Computed values

Compound & Symmetry & Case & Functional & Result & observed \\
\hline
Au3 La1 Zn5 & Pnma & - & PET-MAD, harmonic, on a structure that the potential relaxed and DFT didn't & upper-to-lower edge frequency ratio of the lowest phonon band gap (machine-learning potential, 1 if no gap) 1; MLIP zero-point energy E$_{ZPE}$ 19.9 meV atom⁻¹; S$_{vib}$ (298 K, MLIP) 401.4 J/(mol K) & - \\
In4 La1 Pt2 Sr1 & Amm2 & - & r2SCAN & E$_{hull}$ 11 meV atom⁻¹; crystal binding energy relative to isolated atoms 4.18 eV atom⁻¹; electronic density of states at the Fermi level N(E$_F$) 0.57 per eV per atom; γ$_{band}$ 10.72 mJ/(mol K²); calculated density 9.25 g/cm3; formation energy per atom including spin-orbit coupling -0.833 eV atom⁻¹ & - \\
AgZn & - & - & r2SCAN & relative formation volume -2.30 %; energy of formation ΔE$_f$ -5.98 kJ/mol; signed distance to the convex hull of competing phases (negative if stable) -0.40 kJ/mol; Young's modulus 63.000 GPa; K 107.6 GPa; shear modulus 22.5 GPa & - \\
Ag1 Bi2 Pd6 & C2/m & - & r2SCAN & E$_{hull}$ 16 meV atom⁻¹; crystal binding energy relative to isolated atoms 3.76 eV atom⁻¹; electronic density of states at the Fermi level N(E$_F$) 0.39 per eV per atom; γ$_{band}$ 8.19 mJ/(mol K²); calculated density 12.35 g/cm3; formation energy per atom including spin-orbit coupling -0.152 eV atom⁻¹ & - \\
In3 Rh3 Sn1 & R$\bar{3}$m & - & r2SCAN & E$_{hull}$ 73 meV atom⁻¹; crystal binding energy relative to isolated atoms 4.25 eV atom⁻¹; electronic density of states at the Fermi level N(E$_F$) 0.44 per eV per atom; γ$_{band}$ 7.28 mJ/(mol K²); calculated density 9.90 g/cm3; formation energy per atom including spin-orbit coupling -0.424 eV atom⁻¹ & - \\
Ge1 Mg1 O6 Y2 & R$\bar{3}$ & - & r2SCAN & isochoric heat capacity C$_V$ at T = 50 K 31 J/(mol K); isochoric heat capacity C$_V$ at T = 100 K 75 J/(mol K); isochoric heat capacity C$_V$ at T = 200 K 147 J/(mol K); isochoric heat capacity C$_V$ at T = 298 K 188 J/(mol K); isochoric heat capacity C$_V$ at T = 600 K 231 J/(mol K); isochoric heat capacity C$_V$ at T = 1000 K 242 J/(mol K) & - \\
HfCuSn & P63mc & - & ab initio molecular dynamics (r2SCAN, at a learned potential's melting point) & AIMD enthalpy change on melting 68.1 kJ/mol; volume change on melting 6.6 %; solid-phase volume V$_s$ at the calculated T$_m$ (AIMD) 19.36 Å³ per atom; AIMD liquid density at the calculated melting point 9.67 g/cm3; mean atomic D$_{liq}$ at the calculated T$_m$ (ab initio MD) 0.8 10⁻⁵ cm²/s; N(E$_F$) of the liquid at the calculated T$_m$ (AIMD) 0.60 per eV and atom & - \\
Ge1 Ti5 & Cmmm & - & r2SCAN & E$_{hull}$ 67 meV atom⁻¹; crystal binding energy relative to isolated atoms 4.82 eV atom⁻¹; electronic density of states at the Fermi level N(E$_F$) 0.77 per eV per atom; γ$_{band}$ 10.92 mJ/(mol K²); calculated density 5.21 g/cm3 & - \\
Cl3 O6 Pr3 W1 & P6$_3$/m & - & r2SCAN & phonon entropy at 50 K 23 J/(mol K); phonon entropy at 100 K 90 J/(mol K); phonon entropy at 200 K 216 J/(mol K); phonon entropy at 298 K 315 J/(mol K); phonon entropy at 600 K 516 J/(mol K); phonon entropy at 1000 K 676 J/(mol K) & - \\
Y2WC2 & P42/mnm & - & r2SCAN & E$_{hull}$ 0.0 meV atom⁻¹; crystal binding energy relative to isolated atoms 6.73 eV atom⁻¹; electronic density of states at the Fermi level N(E$_F$) 0.38 per eV per atom; γ$_{band}$ 4.40 mJ/(mol K²); calculated density 7.89 g/cm3; formation energy per atom including spin-orbit coupling -0.434 eV atom⁻¹ & - \\
Mg1 Ni2 Zn2 & P4/mbm & - & r2SCAN & E$_{hull}$ 77 meV atom⁻¹; crystal binding energy relative to isolated atoms 2.97 eV atom⁻¹; electronic density of states at the Fermi level N(E$_F$) 0.33 per eV per atom; γ$_{band}$ 3.85 mJ/(mol K²); calculated density 6.87 g/cm3 & - \\
Fe1 Mo2 Te4 & P1 & - & r2SCAN+rVV10 & E$_{hull}$ 64 meV atom⁻¹; crystal binding energy relative to isolated atoms 4.05 eV atom⁻¹; electronic density of states at the Fermi level N(E$_F$) 0.15 per eV per atom; γ$_{band}$ 2.52 mJ/(mol K²); calculated density 7.21 g/cm3; formation energy per atom including spin-orbit coupling -0.194 eV atom⁻¹ & - \\
Hf1 Pt2 Sn1 & Cmcm & - & r2SCAN & E$_{hull}$ 119 meV atom⁻¹; crystal binding energy relative to isolated atoms 6.15 eV atom⁻¹; electronic density of states at the Fermi level N(E$_F$) 0.41 per eV per atom; γ$_{band}$ 3.84 mJ/(mol K²); calculated density 15.15 g/cm3; formation energy per atom including spin-orbit coupling -0.882 eV atom⁻¹ & - \\
Gd3 In1 N1 & Pm$\bar{3}$m & - & r2SCAN & phonon entropy at 50 K 30.0 J/(mol K); phonon entropy at 100 K 80.0 J/(mol K); phonon entropy at 200 K 149.0 J/(mol K); phonon entropy at 298 K 195.0 J/(mol K); phonon entropy at 600 K 279.0 J/(mol K); phonon entropy at 1000 K 342.5 J/(mol K) & - \\
Co3Si & Cmcm & - & PBEsol+DMFT & γ 43.96 mJ/(mol K²) & - \\
Ni1 V1 & R$\bar{3}$m & - & PBEsol+DMFT & γ 5.702 mJ/(mol K²) & - \\
Heusler ZrNi2Ga & Fm-3m & - & PBEsol+DMFT & γ 10.120 mJ/(mol K²) & Sommerfeld coefficient 17.32 mJ/(mol K²) (Heusler) \\
Cr1 Ir2 Zn2 & I4/mmm & - & r2SCAN & E$_{hull}$ 46 meV atom⁻¹; crystal binding energy relative to isolated atoms 4.37 eV atom⁻¹; electronic density of states at the Fermi level N(E$_F$) 0.31 per eV per atom; γ$_{band}$ 3.60 mJ/(mol K²); calculated density 13.91 g/cm3; formation energy per atom including spin-orbit coupling -0.225 eV atom⁻¹ & - \\
Cr1 Fe1 Mg1 O4 & Imma & - & r2SCAN+U & phonon entropy at 50 K 2.8 J/(mol K); phonon entropy at 100 K 16.1 J/(mol K); phonon entropy at 200 K 60.9 J/(mol K); phonon entropy at 298 K 105.7 J/(mol K); phonon entropy at 600 K 208.6 J/(mol K); phonon entropy at 1000 K 293.3 J/(mol K) & - \\
Rb2SiAs2 & Ibam & - & r2SCAN+rVV10 & phonon entropy at 50 K 38.5 J/(mol K); phonon entropy at 100 K 89.5 J/(mol K); phonon entropy at 200 K 158.5 J/(mol K); phonon entropy at 298 K 203.5 J/(mol K); phonon entropy at 600 K 287.5 J/(mol K); phonon entropy at 1000 K 350.5 J/(mol K) & - \\
Gd1 Ni1 Si2 & Cmcm & - & r2SCAN & E$_{hull}$ 0.0 meV atom⁻¹; crystal binding energy relative to isolated atoms 5.35 eV atom⁻¹; electronic density of states at the Fermi level N(E$_F$) 0.35 per eV per atom; γ$_{band}$ 3.28 mJ/(mol K²); calculated density 6.90 g/cm3 & - \\
Cd4 Hg1 O5 & I4/m & - & r2SCAN & E$_{hull}$ 46 meV atom⁻¹; crystal binding energy relative to isolated atoms 2.94 eV atom⁻¹; electronic density of states at the Fermi level N(E$_F$) 0.07 per eV per atom; γ$_{band}$ 1.6 mJ/(mol K²); calculated density 9.12 g/cm3; formation energy per atom including spin-orbit coupling -1.044 eV atom⁻¹ & - \\
Ni8 Ti1 Y3 & R3m & - & r2SCAN & E$_{hull}$ 81 meV atom⁻¹; crystal binding energy relative to isolated atoms 4.84 eV atom⁻¹; electronic density of states at the Fermi level N(E$_F$) 0.66 per eV per atom; γ$_{band}$ 18.5 mJ/(mol K²); calculated density 7.55 g/cm3 & - \\
La3 S2 Sn1 & Immm & - & r2SCAN+rVV10 & E$_{hull}$ 46 meV atom⁻¹; crystal binding energy relative to isolated atoms 5.63 eV atom⁻¹; electronic density of states at the Fermi level N(E$_F$) 0.38 per eV per atom; γ$_{band}$ 5.34 mJ/(mol K²); calculated density 5.78 g/cm3; formation energy per atom including spin-orbit coupling -1.915 eV atom⁻¹ & - \\
ScZrRuPt & F-43m & +1% biaxial strain in the (001) plane & PBEsol+DMFT & γ 6.788 mJ/(mol K²) & - \\
Al2 La5 Se2 & Cmce & - & r2SCAN+rVV10 & E$_{hull}$ 83 meV atom⁻¹; crystal binding energy relative to isolated atoms 4.92 eV atom⁻¹; electronic density of states at the Fermi level N(E$_F$) 0.92 per eV per atom; γ$_{band}$ 19.53 mJ/(mol K²); calculated density 5.78 g/cm3 & - \\
Sc3RhZn2 & Cmmm & - & r2SCAN & E$_{hull}$ 11 meV atom⁻¹; crystal binding energy relative to isolated atoms 4.03 eV atom⁻¹; electronic density of states at the Fermi level N(E$_F$) 0.58 per eV per atom; γ$_{band}$ 8.28 mJ/(mol K²); calculated density 5.73 g/cm3 & - \\
Hg1 Rb6 S4 & P6$_3$mc & - & r2SCAN+rVV10 & isochoric heat capacity C$_V$ at T = 50 K 144 J/(mol K); isochoric heat capacity C$_V$ at T = 100 K 219 J/(mol K); isochoric heat capacity C$_V$ at T = 200 K 257 J/(mol K); isochoric heat capacity C$_V$ at T = 298 K 266 J/(mol K); isochoric heat capacity C$_V$ at T = 600 K 273 J/(mol K); isochoric heat capacity C$_V$ at T = 1000 K 274 J/(mol K) & - \\
Cu1 Sc6 Zn5 & Cmmm & - & r2SCAN & E$_{hull}$ 4 meV atom⁻¹; crystal binding energy relative to isolated atoms 3.33 eV atom⁻¹; electronic density of states at the Fermi level N(E$_F$) 0.74 per eV per atom; γ$_{band}$ 21.0 mJ/(mol K²); calculated density 5.01 g/cm3 & - \\
NbTe2 & R-3m & - & r2SCAN+rVV10 & E$_{hull}$ 0.0 meV atom⁻¹; crystal binding energy relative to isolated atoms 4.47 eV atom⁻¹; electronic density of states at the Fermi level N(E$_F$) 0.38 per eV per atom; γ$_{band}$ 2.67 mJ/(mol K²); calculated density 7.01 g/cm3; formation energy per atom including spin-orbit coupling -0.538 eV atom⁻¹ & density 7.62 g/cm³ (rhombohedral, distorted octahedral); NbTe2 (C2/m): Sommerfeld coefficient 3 mJ/(mol K²) \\
Cs1 Pa1 Pd1 Se3 & P2$_1$/m & - & r2SCAN+rVV10 & E$_{hull}$ 30 meV atom⁻¹; crystal binding energy relative to isolated atoms 4.72 eV atom⁻¹; electronic density of states at the Fermi level N(E$_F$) 0.40 per eV per atom; γ$_{band}$ 5.70 mJ/(mol K²); calculated density 6.60 g/cm3; formation energy per atom including spin-orbit coupling -1.370 eV atom⁻¹ & - \\
Hf2 Mn4 Nb1 Ta1 & P4/mmm & superlattice with 1/1 periodicity & PBEsol+DMFT & γ 23.496 mJ/(mol K²) & - \\